tetragonal Sc2FeRu (P4/mmm) was studied in MS0, where its unit cell volume (4 atoms) equals 65.27 Å³ and its volume per atom equals 16.32 Å³.
Al3GaPAs2Sb (Cm) was studied in GFN1-xTB (tight binding), where its unit cell volume equals 366.6 Å³ and its number of formula units Z equals 2.
Within GGA-PBEsol, tetragonal Ag4CuIn (P4/mmm) is found to have a unit cell volume of 100.0 Å³, a number of atoms in the cell of 6 and a volume per atom of 16.67 Å³.
Within PET-OMAD-S (machine-learned potential), rhombohedral SrBi2SnO6 (R3) is found to have a unit cell volume (hexagonal axes, Z = 3) of 464.0 Å³.
Within MACE-MPA-0 (machine-learned potential), tetragonal HfZrTi2O8 (I-4) is found to have a unit cell volume of 265.1 Å³ and a number of atoms in the cell of 24.
cubic VCoSi (F-43m) was studied in GGA-PBEsol, where its unit cell volume (Z = 4) equals 155.3 Å³.
SrMgSb (I4/mmm) was studied in r²SCAN, where its unit cell volume equals 356.4 Å³, its number of atoms in the cell equals 12 and its volume per atom equals 29.70 Å³.
Within rev-vdW-DF2, In2Sn2Sb3 (R-3m) is found to have a unit cell volume (hexagonal axes) of 613.4 Å³ and a number of atoms in the cell of 21.
monoclinic Cd4Te3Se (Cm) was studied in r²SCAN, where its unit cell volume (16 atoms) equals 538.0 Å³ and its volume per atom equals 33.63 Å³.
Pd10Au2SeS (I4/mmm) was studied in PET-OMat-S (machine-learned potential), where its unit cell volume equals 455.1 Å³, its number of formula units Z equals 2 and its volume per atom equals 16.25 Å³.
Within r²SCAN, NbRh3 (Pm-3m) is found to have a unit cell volume of 57.84 Å³ and a number of atoms in the cell of 4.
rhombohedral LaPdGaAl (R3m) was studied in r²SCAN, where its unit cell volume (hexagonal axes) equals 261.3 Å³, its number of atoms in the cell equals 12 and its volume per atom equals 21.77 Å³.
CdHg4Se2Te3 (I-4m2) was studied in SG4, where its unit cell volume equals 644.6 Å³ and its number of formula units Z equals 2.
Within r²SCAN, Tl2SrTe4 (Cccm) is found to have a unit cell volume (28 atoms) of 1046 Å³ and a volume per atom of 37.34 Å³.
tetragonal PtHg3Se3Te (P4/mmm) was studied in GGA-PBEsol, where its unit cell volume equals 179.0 Å³, its number of formula units Z equals 1 and its volume per atom equals 22.38 Å³.
Within LDA, cubic LiZnP (F-43m) is found to have a unit cell volume (12 atoms) of 176.5 Å³.
SnPb4Ge5 (I-4m2) was studied in GGA-PBEsol, where its unit cell volume (20 atoms) equals 633.5 Å³.
tetragonal NbAl2 (I4/mmm) was studied in GGA-PBEsol, where its unit cell volume (6 atoms) equals 96.67 Å³.
In5B2AsSb6 (R3m) was studied in GGA-PBEsol, where its unit cell volume (hexagonal axes) equals 1204 Å³ and its number of atoms in the cell equals 42.
cubic Ta3Fe (Pm-3n) was studied in MACE-MPA-0 (machine-learned potential), where its unit cell volume equals 128.9 Å³ and its number of atoms in the cell equals 8.
Mn2Al (I4/mmm) was studied in r2SCAN+rVV10, where its unit cell volume equals 79.98 Å³, its number of formula units Z equals 2 and its volume per atom equals 13.33 Å³.
monoclinic Ca2MgRuO6 (C2/m) was studied in r²SCAN, where its unit cell volume (Z = 2) equals 227.6 Å³.
monoclinic AlBAs2 (C2/m) was studied in rVV10, where its unit cell volume (Z = 4) equals 301.9 Å³.
Within r2SCAN0, chalcopyrite ZnSnP2 (I-42d) is found to have a unit cell volume (16 atoms) of 358.7 Å³ and a volume per atom of 22.42 Å³.